{"compound": "SrHfSi₂O₇", "space_group": "C2", "method": "DFT-r2SCAN", "upper bound on the polarization switching barrier [meV atom⁻¹]": 666, "upper limit of the intrinsic coercive field [MV/cm]": 176, "nonpolar reference energy per atom above the polar state [meV atom⁻¹]": 666}
{"compound": "LuYO₂(O₂)", "space_group": "Cm", "method": "DFT-r2SCAN", "upper bound on the polarization switching barrier [meV atom⁻¹]": 220, "upper limit on the depth of the polar energy well [meV atom⁻¹]": 181, "nonpolar reference energy per atom above the polar state [meV atom⁻¹]": 181}
{"compound": "Zn₂(BO₃)(OH)", "space_group": "P2₁", "method": "DFT-r2SCAN", "upper bound on the polarization switching barrier [meV atom⁻¹]": 199, "upper limit on the depth of the polar energy well [meV atom⁻¹]": 199, "upper limit of the intrinsic coercive field [MV/cm]": 295, "nonpolar reference energy per atom above the polar state [meV atom⁻¹]": 199}
{"compound": "CaFe₂SnO₆", "space_group": "R3", "method": "r²SCAN+U", "upper bound on the polarization switching barrier [meV atom⁻¹]": 138, "upper limit on the depth of the polar energy well [meV atom⁻¹]": 63.9, "upper limit of the intrinsic coercive field [MV/cm]": 32.3, "nonpolar reference energy per atom above the polar state [meV atom⁻¹]": 138}